Calculations on a neutral Se vacancy defect in monoclinic Ag2CdSiTe2Se2 (C2) (at the Se-rich extreme) with r2SCAN meta-GGA yield a formation enthalpy of 2.0 eV.

With PET-MAD-S 1.6 (machine-learned potential), we obtain for a neutral Pb vacancy (site 1 of 2) in Pb2HfSnO6 (R3) (30-atom cell, from the pure elements) a formation enthalpy of 4.3 eV.

With r2SCAN meta-GGA, we obtain for a neutral Si vacancy in SnGe2Si3N8 (R3m) (28-atom cell, from the pure elements) a formation enthalpy of 10.1 eV.

Calculations on a neutral Co vacancy in CoNiAs (P-62m) (27-atom cell, from the pure elements) with DFT (PBEsol) yield a formation enthalpy of -0.1 eV.

Calculations on a neutral Sn-on-Ca antisite (5-fold site) in Ca2SnS4 (Ama2) (28-atom cell, from the pure elements) with HSE06 hybrid DFT yield a formation enthalpy of 3.9 eV.

With HSE06 hybrid DFT, we obtain for a neutral Al-on-Cr antisite in TiCrAlC (P-6m2) (32-atom cell, from the pure elements) (remark: doubtful: it includes the strain energy of another functional's geometry) a formation enthalpy of -4.6 eV.

Calculations on a neutral Ga antisite on the In site (next to 3 As and 1 Sb) in monoclinic In2Ga3AsSb4 (Cm) (supercell size: 30 atoms, reference: pure elements) with MACE-MPA-0+D3(BJ) (machine-learned potential) yield a formation enthalpy of 0.0 eV.

Calculations on a neutral O vacancy defect in orthorhombic Ag2SiO3 (P212121) (at the O-rich extreme) with r²SCAN+rVV10 yield a formation enthalpy of 3.6 eV.

With r2SCAN meta-GGA, we obtain for a neutral W vacancy in WP2 (Cmc21) (W-rich) a formation enthalpy of 3.0 eV.

Calculations on a neutral Zn vacancy defect in orthorhombic IrAg2Zn3 (Cmmm) (Zn-rich growth conditions, 4l position at fractional coordinates 0, 0.5, 0.24) with r2SCAN meta-GGA yield a formation enthalpy of 1.0 eV.

With SevenNet-0 (machine-learned potential), we obtain for a neutral O vacancy defect (next to 1 Zn) in rhombohedral CdZn3SnO6 (R3m) (supercell size: 33 atoms, reference: pure elements) a formation enthalpy of 2.8 eV.

Calculations on a neutral Al vacancy defect in orthorhombic Ga5Al2As7 (Imm2) (supercell size: 28 atoms, reference: pure elements) with DFT-LDA (remark: doubtful: it includes the strain energy of another functional's geometry) yield a formation enthalpy of 3.8 eV.

With r2SCAN meta-GGA, we obtain for a neutral Mg vacancy defect in orthorhombic Mg2CdAs2 (Ibca) (at the Mg-rich extreme) a formation enthalpy of 3.4 eV.

With DFT (PBEsol), we obtain for a neutral La vacancy defect in orthorhombic BaLaAuTe3 (Cmcm) (supercell size: 36 atoms, reference: pure elements) a formation enthalpy of 5.8 eV.

With HSE06 hybrid DFT, we obtain for a neutral native Zn interstitial in trigonal Cd2Zn4S3Se3 (P3m1) (supercell size: 48 atoms, reference: pure elements) (remark: doubtful: it includes the strain energy of another functional's geometry) a formation enthalpy of 2.7 eV.

Calculations on the neutral B interstitial in cubic SrAu4Sb (F-43m) (supercell size: 24 atoms, reference: pure elements) with r2SCAN meta-GGA yield a formation enthalpy of 1.3 eV.

With BEEF-vdW, we obtain for a neutral Ni vacancy defect (site 2 of 3) in tetragonal CoNi3CuAl5 (P4mm) (supercell size: 40 atoms, reference: pure elements) (remark: doubtful: it includes the strain energy of another functional's geometry) a formation enthalpy of 1.2 eV.

With rVV10, we obtain for a neutral Ta-on-Zr antisite in Hf2Zr2TaSe10 (P-3m1) (45-atom cell, from the pure elements) a formation enthalpy of 1.9 eV.

With r²SCAN+rVV10, we obtain for a neutral S vacancy defect (next to 2 Mo and 1 W) in monoclinic WMoSTe3 (Pm) (supercell size: 24 atoms, reference: pure elements) a formation enthalpy of 4.0 eV.

Calculations on a neutral Ni vacancy defect in tetragonal UNi2P2 (I4/mmm) (supercell size: 25 atoms, reference: pure elements) with DFT-LDA (remark: doubtful: it includes the strain energy of another functional's geometry) yield a formation enthalpy of 0.9 eV.

Calculations on a neutral La vacancy defect (5-fold site) in rhombohedral La8As3P3N (R-3m) (supercell size: 30 atoms, reference: pure elements) with DFT-LDA (remark: doubtful: it includes the strain energy of another functional's geometry) yield a formation enthalpy of 3.6 eV.

With r2SCAN meta-GGA, we obtain for a neutral Sn vacancy defect in Heusler Co2TiSn (Fm-3m) (at the Sn-rich extreme) (remark: ends as Co on Sn's site beside a vacancy of Co) a formation enthalpy of 2.0 eV.

With DFT (PBEsol), we obtain for the neutral C interstitial in tetragonal Ti2PdIn (P4/mmm) (supercell size: 32 atoms, reference: pure elements) a formation enthalpy of -0.9 eV.

With HSE06 hybrid DFT, we obtain for the neutral H interstitial in monoclinic Li2MnTeO6 (C2) (supercell size: 30 atoms, reference: pure elements) a formation enthalpy of -1.1 eV.

With AM05, we obtain for a neutral Be vacancy defect in tetragonal BeAl2Te4 (I-4) (supercell size: 35 atoms, reference: pure elements) (remark: doubtful: it includes the strain energy of another functional's geometry) a formation enthalpy of 1.7 eV.

With DFT-LDA, we obtain for a neutral native O interstitial in trigonal IrCoPbO6 (P312) (supercell size: 27 atoms, reference: pure elements) (remark: doubtful: it includes the strain energy of another functional's geometry) a formation enthalpy of 0.7 eV.

Calculations on a neutral Ge antisite on the S site (4-fold site) in orthorhombic GeS (Amm2) (Ge-rich limit, 24-atom supercell) with rVV10 yield a formation enthalpy of 1.6 eV.

Calculations on a neutral S vacancy defect (4-fold site) in tetragonal Hf4CuS8 (I-4m2) (supercell size: 26 atoms, reference: pure elements) with r2SCAN meta-GGA yield a formation enthalpy of 4.1 eV.

Calculations on a neutral N vacancy defect in trigonal Sr9Sn3N2 (P-3m1) (at the N-rich extreme) with r2SCAN meta-GGA yield a formation enthalpy of 2.0 eV.

With PET-OMat-S (machine-learned potential), we obtain for a neutral Ge vacancy (site 9 of 10) in SnGe10Si (P3m1) (48-atom cell, from the pure elements) a formation enthalpy of 2.3 eV.

With SCAN+rVV10, we obtain for a neutral Os vacancy in VOs (Pm-3m) (32-atom cell, Os-rich) (remark: doubtful: it includes the strain energy of another functional's geometry) a formation enthalpy of 1.5 eV.

Calculations on a neutral Ga vacancy defect (7-fold site) in orthorhombic BaCoGa4 (Pmma) (supercell size: 24 atoms, reference: pure elements) with optPBE-vdW (remark: doubtful: it includes the strain energy of another functional's geometry) yield a formation enthalpy of 1.2 eV.